Calculations on C on As's site in ZnInGeAs3 in Cm (site 2a at 0.51 0 0.23) with HSE06 yield a transition level above valence band (0/-1) of 0.04 eV and a transition level below conduction band (0/-1) of 0.26 eV. With r²SCAN with HSE06 band edges, we obtain for Er on Cu's site in Cu3PS4 in Pmn21 (site 2a at 0 0.15 0) (remark: 4f levels left out) a transition level above valence band (+2/+1) of 1.20 eV, a transition level below conduction band (+2/+1) of 1.05 eV, a transition level above valence band (+1/0) of 1.31 eV, a transition level below conduction band (+1/0) of 0.93 eV, a transition level above valence band (0/-2) of 1.76 eV and a transition level below conduction band (0/-2) of 0.48 eV. Calculations on H at an interstitial site in BaZn<sub>2</sub>Si<sub>2</sub>O<sub>7</sub> in Cmcm with r²SCAN with HSE06 band edges yield a transition level above valence band (+1/-1) of 4.03 eV and a transition level below conduction band (+1/-1) of 1.24 eV. Calculations on Sr vacancy in Sr2Zn2O2SeS in P3m1 (site 1b at 1/3 2/3 0.49) with r²SCAN with HSE06 band edges yield a transition level above valence band (-1/-2) of 1.07 eV and a transition level below conduction band (-1/-2) of 2.03 eV. Calculations on the O vacancy in alpha-vanadium pentoxide (site 4e at 0.25 0.1 0.49) with HSE06 (remark: further charges may be stable) yield a transition level above valence band (+2/+1) of 1.83 eV and a transition level below conduction band (+2/+1) of 1.54 eV. Calculations on a Se antisite on the Te site in tetradymite-type Bi<sub>2</sub>TeSe<sub>2</sub> with r²SCAN+rVV10 with HSE06 band edges (remark: Its formation energy is below zero at every Fermi level, so either the crystal takes up this defect in bulk, or a competing phase that would limit it isn't listed) yield a transition level above valence band (+2/0) of 0.06 eV and a transition level below conduction band (+2/0) of 1.13 eV. Calculations on a complex of a substitutional F impurity at the O site and a substitutional In impurity at the Sn site in rutile tin dioxide with PBE0 yield a transition level above valence band (+1/0) of 0.63 eV. With r²SCAN with HSE06 band edges, we obtain for interstitial Bi in CaBi<sub>2</sub>O<sub>4</sub> in C2/c a transition level above valence band (+3/+2) of 2.02 eV, a transition level below conduction band (+3/+2) of 1.65 eV, a transition level above valence band (-1/-3) of 3.16 eV and a transition level below conduction band (-1/-3) of 0.51 eV.